DFT results

Sr2Ag3AlGe4 (P-4m2)
functional: DFT (r2SCAN)
formation energy relative to the convex hull: 57 meV per atom
cohesive energy Ec: 3.47 eV per atom
DOS at EF: 0.26 per eV per atom
unenhanced Sommerfeld coefficient γ: 6.1 mJ/(mol K²)
D_calc: 6.32 g/cc

orthorhombic UVO5 (Pbcm, no. 57)
functional: r2SCAN+U
Cv(50 K): 21.0 J/(mol K)
Cv(100 K): 58.1 J/(mol K)
Cv(200 K): 109.2 J/(mol K)
Cv(298 K): 134.4 J/(mol K)
Cv(600 K): 161.0 J/(mol K)
Cv(1000 K): 169.4 J/(mol K)

hexagonal Cr4GeC2As (P-6m2, no. 187), (11-20) slab, film thickness 7.3 Å
functional: PBEsol+DMFT
coefficient of the T-linear term in the electronic heat capacity: 41.328 mJ/(mol K²)

rhombohedral Sr3Y4O9 (R3, no. 146)
functional: r2SCAN+rVV10, harmonic
r2SCAN ratio of the top to the bottom of the first phonon gap (1 if gapless): 1.04
zero-point vibrational energy (ZPVE) from the r2SCAN meta-GGA: 51.8 meV per atom
lattice vibrational entropy (r2SCAN, T = 298 K): 387 J/(mol K)

tetragonal Cu3AsO4 (I-42m, no. 121)
functional: DFT (r2SCAN)
formation energy relative to the convex hull: 157 meV per atom
cohesive energy Ec: 3.96 eV per atom
DOS at EF: 0.25 per eV per atom
unenhanced Sommerfeld coefficient γ: 4.72 mJ/(mol K²)
D_calc: 5.71 g/cc

antiperovskite Mn3PdN
functional: DFT (r2SCAN)
phonon entropy Sph(50 K): 10.0 J/(mol K)
phonon entropy Sph(100 K): 40.5 J/(mol K)
phonon entropy Sph(200 K): 96.0 J/(mol K)
phonon entropy Sph(298 K): 137.0 J/(mol K)
phonon entropy Sph(600 K): 217.5 J/(mol K)
phonon entropy Sph(1000 K): 279.5 J/(mol K)

orthorhombic MnNi2P (Pnma, no. 62)
functional: DFT (r2SCAN)
formation energy relative to the convex hull: 0.0 meV per atom
cohesive energy Ec: 4.53 eV per atom
DOS at EF: 0.35 per eV per atom
unenhanced Sommerfeld coefficient γ: 3.28 mJ/(mol K²)
D_calc: 7.18 g/cc

cubic TiNi4Pd (F-43m, no. 216)
functional: DFT (r2SCAN)
formation energy relative to the convex hull: 44 meV per atom
cohesive energy Ec: 4.88 eV per atom
DOS at EF: 0.81 per eV per atom
unenhanced Sommerfeld coefficient γ: 11.52 mJ/(mol K²)
D_calc: 8.98 g/cc

trigonal Mo2VSe4Te2 (P3m1, no. 156)
functional: PBEsol+DMFT
coefficient of the T-linear term in the electronic heat capacity: 28.269 mJ/(mol K²)

tetragonal MoRh2Al (P4/mmm, no. 123)
functional: DFT (PBEsol)
lowest zone-center optical phonon frequency (negative if imaginary): 144.8 cm-1
direction-averaged CLTE at room temperature: 7.713 ppm/K
overall Grueneisen parameter (T = 300 K): 2.096
constant-pressure heat capacity (Cp) at room temperature: 93.32 J/(mol K)
entropy S at T = 298.15 K: 110.76 J/(mol K)

monoclinic Y6IrTe5 (C2/m, no. 12)
functional: r2SCAN+rVV10
formation energy relative to the convex hull: 0.0 meV per atom
cohesive energy Ec: 5.38 eV per atom
DOS at EF: 0.45 per eV per atom
unenhanced Sommerfeld coefficient γ: 12.8 mJ/(mol K²)
D_calc: 6.47 g/cc
ΔEf with SOC: -1.523 eV per atom

C54 TiGe2 (Fddd, no. 70)
functional: r2SCAN+DMFT at 600 K with a fixed double counting
magnetic-ion character at the poorer band edge in DMFT, set to 0 if gapless or if a wide band determines the gap: 0.00 %
electronic heat capacity coefficient by DMFT: 2.67 mJ/(mol K²)

monoclinic Gd3Pt2Si4 (C2/m, no. 12)
functional: DFT (r2SCAN)
formation energy relative to the convex hull: 7 meV per atom
cohesive energy Ec: 5.78 eV per atom
DOS at EF: 0.42 per eV per atom
unenhanced Sommerfeld coefficient γ: 8.82 mJ/(mol K²)
D_calc: 8.93 g/cc
ΔEf with SOC: -1.101 eV per atom

tetragonal Mn2TiO6 (P42/mnm, no. 136)
functional: r2SCAN+U, quasi-harmonic to first order, at constant pressure, with the electrons' part, if any
Cp(300 K) from r2SCAN+U: 161.1 J/(mol K)

Ga2Se5 (P21212)
functional: r2SCAN+rVV10, harmonic
r2SCAN ratio of the top to the bottom of the first phonon gap (1 if gapless): 1.19
zero-point vibrational energy (ZPVE) from the r2SCAN meta-GGA: 28.3 meV per atom
lattice vibrational entropy (r2SCAN, T = 298 K): 260.4 J/(mol K)

orthorhombic Pr2Cu2O5 (Pbam, no. 55)
functional: DFT (r2SCAN)
Cv(50 K): 34.2 J/(mol K)
Cv(100 K): 90.0 J/(mol K)
Cv(200 K): 157.5 J/(mol K)
Cv(298 K): 187.2 J/(mol K)
Cv(600 K): 213.3 J/(mol K)
Cv(1000 K): 220.5 J/(mol K)

monoclinic Ba2Zr3O8 (C2/m, no. 12)
functional: DFT (r2SCAN)
Cv(50 K): 52 J/(mol K)
Cv(100 K): 118 J/(mol K)
Cv(200 K): 213 J/(mol K)
Cv(298 K): 261 J/(mol K)
Cv(600 K): 306 J/(mol K)
Cv(1000 K): 317 J/(mol K)

hexagonal Pt5Ni (P-62m, no. 189), (10-10) slab, film thickness 4.1 Å
functional: PBEsol+DMFT
coefficient of the T-linear term in the electronic heat capacity: 52.662 mJ/(mol K²)

tetragonal ScTaNi4Al2 (P4/mmm, no. 123)
functional: DFT (r2SCAN)
formation energy relative to the convex hull: 0.0 meV per atom
cohesive energy Ec: 5.30 eV per atom
DOS at EF: 0.63 per eV per atom
unenhanced Sommerfeld coefficient γ: 11.84 mJ/(mol K²)
D_calc: 7.98 g/cc
ΔEf with SOC: -0.574 eV per atom

tetragonal YZr4N4 (I4/m, no. 87)
functional: PET-MAD corrected by r2SCAN, by thermodynamic integration
latent heat of melting from a potential corrected by density functional theory: 391.5 kJ/mol
ΔV/V on melting (DFT-corrected MLIP): 14.7 %
temperature of fusion (T_fus): 2612 K

Dy2Fe14Al3 (R-3m)
functional: DFT (r2SCAN)
formation energy relative to the convex hull: 86 meV per atom
DOS at EF: 0.85 per eV per atom
unenhanced Sommerfeld coefficient γ: 38.0 mJ/(mol K²)
D_calc: 7.37 g/cc
total magnetic moment μ_tot excluding 4f electrons: 34.02 μB per formula unit

La8Te4SeS3 (R-3m)
functional: r2SCAN+rVV10
formation energy relative to the convex hull: 4 meV per atom
cohesive energy Ec: 5.61 eV per atom
DOS at EF: 0.32 per eV per atom
unenhanced Sommerfeld coefficient γ: 12.0 mJ/(mol K²)
D_calc: 6.27 g/cc
ΔEf with SOC: -2.123 eV per atom

Ca2HgZnS4 (I-4)
functional: harmonic phonons in HSE06 (as a correction to r2SCAN's)
vibrational contribution to the entropy at T = 298 K at the HSE06 level: 277.6 J/(mol K)
heat capacity at 298 K in the harmonic approximation (HSE06): 184.8 J/(mol K)
HSE06 ratio of the top to the bottom of the first phonon gap (1 if gapless): 1.17
highest Γ-point phonon frequency without LO-TO splitting (HSE06): 290 cm-1
wavenumber of the largest imaginary mode at the HSE06 level (written as negative, 0 if absent): 0 cm-1
HSE06 frequency of the softest zone-centre optic mode (negative when imaginary): 56 cm-1

SrZnAl3 (Cmcm)
functional: DFT (r2SCAN)
formation energy relative to the convex hull: 0.0 meV per atom
cohesive energy Ec: 3.12 eV per atom
DOS at EF: 0.26 per eV per atom
unenhanced Sommerfeld coefficient γ: 3.05 mJ/(mol K²)
D_calc: 3.69 g/cc